Calculated properties

Formula; Symmetry; Functional; Remark; Result
V4Mo3W; Fmmm; r²SCAN+SOC; -; "cell volume 462.4 Å³; number of formula units Z 4; volume per atom 14.45 Å³"
IrPd5; Amm2, No. 38; PET-OMat-S (machine-learned potential); -; "unit cell volume (12 atoms) 182.0 Å³; volume per atom 15.16 Å³"
PtMoSe3Te; P3m1, No. 156; rev-vdW-DF2; -; unit-cell volume (6 atoms) 133.2 Å³
TiTa2MoP4; Pmm2, No. 25; r²SCAN+rVV10; -; "conventional cell volume 121.1 Å³; number of atoms in the cell 8; volume per atom 15.14 Å³"
GaAl7P2As6; Pm, No. 6; r²SCAN; -; volume of the unit cell (16 atoms) 355.6 Å³
rock-salt YP; Fm-3m, No. 225; r²SCAN+rVV10; -; cell volume V (8 atoms) 182.0 Å³
SrMnO3; R-3c; r²SCAN; not the ground state; "volume of the conventional unit cell (hexagonal axes) 329.7 Å³; number of atoms in the cell 30; volume per atom 10.99 Å³"
PdPtBr4; P42/m, No. 84; r²SCAN+rVV10; -; conventional cell volume (Z = 2) 334.2 Å³